Simulation summary

formula; space group; functional; remark; result
Ca2AlGaTa2O10; C2, No. 5; MACE-MPA-0 (machine-learned potential); -; "unit cell volume 425.4 Å³; number of formula units Z 2"
NbTaN2; P-6m2, No. 187; DFT (LDA); -; "cell volume V 41.18 Å³; number of atoms in the cell 4; volume per atom 10.29 Å³"
Eu2ZnGe2OS6; P-42_1m, No. 113; DFT (PBE); -; "volume of the unit cell (24 atoms) 550.6 Å³; volume per atom 22.94 Å³"
TiGe; P6_3/mmc, No. 194; DFT (PBE); doubtful; "unit cell volume 86.81 Å³; number of atoms in the cell 4"